First-principles data

compound & space group & method & electric field gradient V$_{zz}$ at Sr [×10²¹ V/m²] & η$_{Q}$(Sr) & magnitude of e²qQ/h at the Sr site [MHz] & highest nuclear quadrupole resonance frequency of strontium [MHz] \\
\hline
SrPtS$_{3}$ & No. 62 & r²SCAN & -5.14 & 0.86 & 37.9 & 5.92 \\